Simulation summary

Calculations on tetragonal ordered NiWSi₁.₅Ge₀.₅ (P4mm) with GGA-PBEsol (remark: doubtful: the cell is unstable against strain in DFT) yield an elastic stiffness coefficient c11 of 192.5 GPa, an elastic stiffness coefficient c12 of 212.9 GPa, an elastic stiffness coefficient c13 of 182.7 GPa, an elastic stiffness coefficient c33 of 280.9 GPa and an elastic stiffness coefficient c44 of 40.03 GPa. Calculations on cubic Ca₈N₄Se (F-43m) with PET-OMat-S (machine-learned potential) yield an elastic stiffness coefficient c11 of 64.00 GPa, an elastic stiffness coefficient c12 of 41.11 GPa and an elastic stiffness coefficient c44 of -6.32 GPa. With PET-OMAD-S (machine-learned potential), we obtain for tetragonal PbTe₂Zn (I-42d) an elastic stiffness coefficient c11 of 55.67 GPa, an elastic stiffness coefficient c12 of 40.06 GPa, an elastic stiffness coefficient c13 of 26.16 GPa, an elastic stiffness coefficient c33 of 27.23 GPa and an elastic stiffness coefficient c44 of 7.08 GPa. Calculations on hexagonal CTi (P-6m2) with GGA-PBEsol (remark: doubtful: the cell is unstable against strain in DFT) yield an elastic stiffness coefficient c11 of 367.9 GPa, an elastic stiffness coefficient c12 of 103.4 GPa, an elastic stiffness coefficient c13 of 171.6 GPa, an elastic stiffness coefficient c33 of 457.8 GPa and an elastic stiffness coefficient c44 of -75.74 GPa. Calculations on cubic Ga₂Ir (Fm-3m) with SevenNet-0 (machine-learned potential) yield an elastic stiffness coefficient c11 of 126.1 GPa, an elastic stiffness coefficient c12 of 136.2 GPa and an elastic stiffness coefficient c44 of 12.03 GPa. Calculations on dimorphite (As₄S₃) (Pnma) with LAK (remark: from a calculation that gave no moduli) yield an elastic stiffness coefficient c11 of 12.9 GPa, an elastic stiffness coefficient c12 of 7.2 GPa, an elastic stiffness coefficient c13 of 8.5 GPa, an elastic stiffness coefficient c33 of 8.5 GPa, an elastic stiffness coefficient c44 of 6.8 GPa and an elastic stiffness coefficient c66 of 6.3 GPa. Calculations on KTcBr6 (R-3) with PET-OMat-S (machine-learned potential) yield an elastic stiffness coefficient c11 of 11.19 GPa, an elastic stiffness coefficient c12 of 5.95 GPa, an elastic stiffness coefficient c13 of 5.81 GPa, an elastic stiffness coefficient c33 of 13.02 GPa and an elastic stiffness coefficient c44 of 2.32 GPa. Calculations on rhombohedral AgIrS₂ (R-3m) with MACE-MPA-0+D3(BJ) (machine-learned potential) yield an elastic stiffness coefficient c11 of 133.6 GPa, an elastic stiffness coefficient c12 of 75.50 GPa, an elastic stiffness coefficient c13 of 60.13 GPa, an elastic stiffness coefficient c33 of 81.69 GPa and an elastic stiffness coefficient c44 of -24.05 GPa.